DFT results

r2SCAN+D3(BJ) predicts that tetragonal Fr₃YF₆ (space group I4/m) (remark: doubtful) has a hole effective mass (harmonic mean over directions) of 4.299 m0.
PBEsol gives AgAl3P2Te2 (space group P-4m2) a hole effective mass (harmonic mean over directions) of 0.560 m0, an arithmetic mean of the Voigt and Reuss shear moduli of 25.31 GPa, a Young's modulus E in the Hill approximation of 67.32 GPa, an elastic constant C11 of 110.5 GPa and an elastic constant C12 of 33.03 GPa.
r2SCAN gives CsO2Cl (space group Cmcm) (+1.5% biaxial strain in the (100) plane) a hole effective mass (harmonic mean over directions) of 2.130 m0.
r2SCAN gives trigonal SrAg₂Se₂ (space group P-3m1) a hole effective mass (harmonic mean over directions) of 0.303 m0, an arithmetic mean of the Voigt and Reuss shear moduli of 18.64 GPa, a Young's modulus E in the Hill approximation of 50.05 GPa, an elastic constant C11 of 85.12 GPa and an elastic constant C12 of 38.79 GPa.
HSE06 gives Li6PO5Cl (space group F-43m) (remark: doubtful) a hole effective mass (harmonic mean over directions) of 2.966 m0.
r2SCAN+D4 predicts that monoclinic In₂H₂O₂SeS (space group Pm) (remark: doubtful) has a hole effective mass (harmonic mean over directions) of 0.528 m0.
r2SCAN predicts that trigonal Si₇C₅ (space group P31m) has a hole effective mass (harmonic mean over directions) of 0.556 m0, an arithmetic mean of the Voigt and Reuss shear moduli of 157.8 GPa, a Young's modulus E in the Hill approximation of 370.2 GPa, an ω_max(Γ) of the simulation cell of 809.7 1/cm, a mixing energy relative to Si and C in the P63/mmc structure of -99.30 meV atom⁻¹ and a Poisson's ratio (Hill) of 0.173.
r2SCAN+D3(BJ) gives Li2CaMgBr5Cl (space group P1) a hole effective mass (harmonic mean over directions) of 1.325 m0.
r2SCAN predicts that tetragonal InGa₄PSb₄ (space group I-4) has a hole effective mass (harmonic mean over directions) of 0.082 m0.
r2SCAN gives orthorhombic Sc₃TaO₇ (space group C222₁) a hole effective mass (harmonic mean over directions) of 1.934 m0.
r2SCAN+SOC predicts that SrYAgTe3 (space group Cmcm) has a hole effective mass (harmonic mean over directions) of 0.313 m0.
PBEsol gives Ra3Sr3Te2O4 (space group P-1) (remark: doubtful) a hole effective mass (harmonic mean over directions) of 0.612 m0.
r2SCAN gives trigonal In₂Al₄P₃As₃ (space group P3m1) a hole effective mass (harmonic mean over directions) of 0.274 m0.
r2SCAN predicts that orthorhombic Mg₂TiSiN₄ (space group Pmc2₁) (remark: doubtful) has a hole effective mass (harmonic mean over directions) of 1.876 m0.
LDA predicts that trigonal BaAgAlF₆ (space group P312) (at 1.5 GPa) (remark: doubtful) has a hole effective mass (harmonic mean over directions) of 7.487 m0.
r2SCAN gives tetragonal Cs₂SnCl₂I₂ (space group I4/mmm) a hole effective mass (harmonic mean over directions) of 0.282 m0.
SCAN+rVV10 gives Al2SiO5 (space group Cmcm) a hole effective mass (harmonic mean over directions) of 2.031 m0.
MS-B86bl predicts that hexagonal FrPbCO₃F (space group P-6m2) has a hole effective mass (harmonic mean over directions) of 0.924 m0.
PBEsol gives hexagonal KCaAt₃ (space group P6₃/mmc) a hole effective mass (harmonic mean over directions) of 0.767 m0.
HSE06 gives InAl4P5 (space group Cm) a hole effective mass (harmonic mean over directions) of 0.372 m0, an arithmetic mean of the Voigt and Reuss shear moduli of 47.46 GPa, a Young's modulus E in the Hill approximation of 120.3 GPa, an ω_max(Γ) of the simulation cell of 448.2 1/cm, a Poisson's ratio (Hill) of 0.267 and a calculated Vickers hardness (empirical relation) of 7.166 GPa.
r2SCAN+rVV10 gives Pb3Sn3SeS5 (space group Cm) a hole effective mass (harmonic mean over directions) of 0.443 m0, an ω_max(Γ) of the simulation cell of 236.1 1/cm and a mixing energy relative to PbSnSe₂ and PbSnS₂ in the R3m structure of 0.895 meV atom⁻¹.
SOGGA gives rhombohedral CdHfN₂ (space group R-3m) a hole effective mass (harmonic mean over directions) of 0.481 m0.
r2SCAN+D3(BJ)-ATM predicts that C2F3N (space group P21/c) (at 1.5 GPa) (remark: doubtful) has a hole effective mass (harmonic mean over directions) of 5.600 m0.
optB88-vdW predicts that tetragonal GeSiS₄ (space group I-4) (remark: doubtful: it relaxed to a cell whose proportions differ from the given one's by over 8%) has a hole effective mass (harmonic mean over directions) of 1.171 m0.
r2SCAN+D3(BJ) gives monoclinic C₇H₃IN₄ (space group P2₁) (at 1.5 GPa) a hole effective mass (harmonic mean over directions) of 1.552 m0.
HSE06 predicts that cubic Rb₂LiAsF₆ (space group Fm-3m) (-2.4% uniaxial strain along [001]) (remark: doubtful) has a hole effective mass (harmonic mean over directions) of 2.351 m0.
rev-vdW-DF2 predicts that monoclinic CsLiHfBr₄Cl₂ (space group C2) (remark: doubtful) has a hole effective mass (harmonic mean over directions) of 6.690 m0.
PBEsol predicts that cubic CuPF₆ (space group Fm-3m) (remark: doubtful) has a hole effective mass (harmonic mean over directions) of 5.633 m0.
r2SCAN+rVV10 gives monoclinic C₄H₆N₆Se₃ (space group C2/c) a hole effective mass (harmonic mean over directions) of 1.839 m0.
AM05 predicts that rhombohedral Y₃AlO₆ (space group R3) (at 3 GPa) (remark: doubtful) has a hole effective mass (harmonic mean over directions) of 2.093 m0.
rev-vdW-DF2 gives tetragonal WOBr₄ (space group I4) (-2.25% biaxial strain in the (001) plane) a hole effective mass (harmonic mean over directions) of 0.642 m0, a strain energy of 3.046 meV atom⁻¹ and a direction-averaged in-plane stress σip (positive for tension) of -0.805 GPa.
r2SCAN gives KBaBi (space group F-43m) (remark: doubtful) a hole effective mass (harmonic mean over directions) of 1.116 m0.